First-principles data

AgHgZnInSeS₃ (P1, #1) was studied in r2SCAN, where its unit-cell volume (8 atoms) equals 194.4 Å³. Within r2SCAN, Lu₂MoO₅ (C2/m, #12) is found to have a unit-cell volume (Z = 8) of 803.2 Å³.